DFT results

When K2NiF2Br2 [C2/m] is calculated with PBEsol+U, the volume is 21.4 Å³ per atom.